Computed values

* Ni3Pd2Ta (Cmmm): DFT (r2SCAN) unscreened Drude plasma frequency ħω_p 3.75 eV, lowest of the three principal unscreened plasma energies 3.19 eV, −Re(ε)/Im(ε) at a wavelength of 633 nm 0.14, percentage of solar radiation absorbed by an opaque slab 37 %, fraction of daylight transmitted by a 10-nm-thick film 14 %, spectral width of the indefinite-permittivity range 0.00 eV
* Br2CaHg (R-3m), (11-20) facet, t_film = 8.3 Å: r2SCAN+SOC surface ionization energy 5.61 eV
* Au2Sc3 (P4/mbm): DFT (r2SCAN) 3d orbital population per Sc atom (occupied states) 1.8, occupied Sc 3d band center relative to the Fermi level -1.68 eV, 5d orbital population per Au atom (occupied states) 9.5, occupied Au 5d band center relative to the Fermi level -5.20 eV
* Cr3Si5Ti3 (C2/m): DFT (r2SCAN) mean Bader basin volume V_Bader of Ti 10.0 Å3, mean Bader basin volume V_Bader of Cr 11.0 Å3, mean Bader basin volume V_Bader of Si 16.5 Å3
* PSb (R3m), 2D sheet, N = 5 layers: PET-OMat-S+D3(BJ) (machine-learned potential) cleavage energy 1.05 J/m^2
* NiPtRuW (I-4m2): PET-OMat-S (machine-learned potential) lowest ω_opt(Γ) (< 0 if imaginary) 125.4 1/cm
* Br2NbS2 (C2/m): r2SCAN+rVV10 mean Bader basin volume V_Bader of Nb 12.4 Å3, mean Bader basin volume V_Bader of S 23.7 Å3, mean Bader basin volume V_Bader of Br 30.7 Å3
* BaF2Mg (R-3m): DFT (LDA) lowest ω_opt(Γ) (< 0 if imaginary) 78.27 1/cm